Computed values

r²SCAN predicts that the Pt<sub>3</sub>Ni<sub>4</sub>(11-20) surface in R3m, No. 160 (5.3 Å film) has a work function of 4.84 eV. r²SCAN predicts that ordered Ga<sub>0.8</sub>Al<sub>0.2</sub>Sb<sub>0.6</sub>As<sub>0.4</sub> in Imm2, No. 44 has a lowest optical phonon at the zone centre (negative if imaginary) of 52.31 cm⁻¹. r²SCAN predicts that Cu4NiAg in Amm2 has a formation energy of 0.10 eV/atom. r²SCAN predicts that Ca<sub>2</sub>InN in Cmcm, No. 63 has a states at the Fermi level per eV per atom of its element (Ca 3d) of 0.13, a states at the Fermi level per eV per atom of its element (In 5s) of 0.034, a states at the Fermi level per eV per atom of its element (In 5p) of 0.64 and a states at the Fermi level per eV per atom of its element (N 2p) of 0.13. r²SCAN gives BiB2S4 in P4/nnc a density of 4.29 g/cm³, an energy above competing phases of -7 meV/atom and a cohesive energy of 4.26 eV/atom. r2SCAN+rVV10 gives the trigonal NiTe<sub>2</sub>(0001)/tetragonal Zn<sub>3</sub>P<sub>2</sub>(101) interface a shortest distance across of 2.65 Å and an interface dipole of 0.12 eV. r2SCAN+rVV10 predicts that CsPb2ScBr8 in P-1 has a field gradient Vzz (Sc) of 0.57 ×10²¹ V/m², a field gradient's asymmetry (Sc) of 0.46, a quadrupole coupling size (Sc) of 3.02 MHz and a highest NQR line (Sc) of 0.633 MHz. r2SCAN+rVV10 gives Cu(C2SO4F3)2·4H2O in P-1 an effective density of valence states at 300 K of 7.7e+20 per cm³, a distance to the next valence band of its spin of 0.76 eV and a distance to the valence top of the other spin of 0.24 eV.